First-principles data

YSc3Al4Ge4 (Cm, No. 8); HSE06; cell volume (24 atoms): 444.7 Å³; volume per atom: 18.53 Å³